Simulation summary

Compound & Space group & System & Method & Remark & Result \\
\hline
triclinic TaK$_{2}$I$_{2}$Br$_{4}$ & P$\bar{1}$ & - & r²SCAN+rVV10 & - & distance to the next valence band of its spin 1.71 eV \\
Zr4RuPd & P4/mmm & - & DFT-r2SCAN & - & formation energy -0.46 eV per atom \\
orthorhombic Sc$_{4}$Sb$_{3}$Te & Cmmm & - & r²SCAN+rVV10 & - & elastic constant (C11) 127 GPa; elastic constant (C12) 23.3 GPa; elastic constant (C13) 65.8 GPa; elastic constant (C22) 170 GPa; elastic constant (C23) 23.7 GPa; elastic constant (C33) 127 GPa \\
trigonal AlGa$_{7}$Te$_{8}$ & P3m1 & keeping the Ga$_{7}$AlSe$_{8}$ lattice & rVV10 & - & lowest optical phonon at the zone centre (negative if imaginary) 19.99 cm⁻¹ \\
orthorhombic V$_{3}$C & C222$_{1}$ & - & DFT-r2SCAN & - & net magnetic moment 0.00 μB per atom \\
monoclinic Sn$_{6}$CoSb & C2/m & - & DFT-r2SCAN & - & electrons per atom (filled shells, Co 3d) 8.1; band centre from the Fermi level (filled shells, Co 3d) -1.55 eV; electrons per atom (filled shells, Sn 5s) 1.6; band centre from the Fermi level (filled shells, Sn 5s) -6.95 eV; electrons per atom (filled shells, Sn 5p) 2.4; band centre from the Fermi level (filled shells, Sn 5p) -2.92 eV \\
A15 Nb3Si & Pm-3n & - & DFT-r2SCAN & - & permittivity at 633 nm (ε1) 2.1; permittivity at 633 nm (ε2) 25 \\
C6H6N2O & P21/c & - & r²SCAN+rVV10 & - & field gradient Vzz (O) -14.6 ×10²¹ V/m²; field gradient's asymmetry (O) 0.41; quadrupole coupling size (O) 9.02 MHz; highest NQR line (O) 2.62 MHz \\
tetragonal Cu$_{4}$Ag$_{3}$ & I4/mmm & - & EAM (force field) & doubtful: it relaxed to a cell whose proportions differ from the given one's by over 8% & elastic constant C44 61.10 GPa; Poisson's ratio (Hill average) 0.373; longitudinal speed of sound in a polycrystal 4.226 km/s; transverse speed of sound in a polycrystal 1.899 km/s; elastic Debye temperature 264.4 K \\
trigonal SnZrHfSe$_{6}$ & P312 & -1.5% (0001) biaxial strain & rVV10 & - & calculated band gap 0.00 eV \\
monoclinic Ta$_{2}$O$_{5}$ & Cm & S dopant on an O site (SO), at (0.59, 0, 0.37) on Wyckoff site 2a, growth optimized to form this defect & r²SCAN with HSE06 band edges & further charges may be stable & formation energy with Fermi level in mid gap 0.14 eV \\
trigonal RbGeVI$_{6}$ & P312 & - & r²SCAN+U+rVV10 & - & site moments (V) 2.05 μB; site moments (I) -0.03 μB \\
rhombohedral TbTlS$_{2}$ & R$\bar{3}$m & - & r²SCAN+rVV10 & - & mean electron effective mass 1.00 electron masses \\
cubic OsBa$_{2}$H$_{6}$ & Fm$\bar{3}$m & - & DFT-HSE06 & - & volume 14.4 Å³ per atom \\
Ba$_{2}$NF(10$\bar{1}$4) [R$\bar{3}$m]/BiOCl(001) [P4/nmm] & - & - & r²SCAN+rVV10 with HSE06 band edges & - & valence offset (film less substrate) 3.53 eV; conduction offset (film less substrate) 2.00 eV \\
MnFeNi6 & P4/mmm & - & DFT-r2SCAN & - & lowest plasma frequency of any direction 5.95 eV; highest plasma frequency of any direction 6.00 eV; plasma frequency along a 5.95 eV; plasma frequency along b 5.95 eV; plasma frequency along c 6.00 eV; root-mean-square Fermi velocity 5.97 10⁵ m/s \\